Simulation summary

[PET-MAD-S 1.6+D3(BJ) (machine-learned potential)] Ag2Al2Se3Te [C2]: cell volume V = 409.0 Å³, number of formula units Z = 2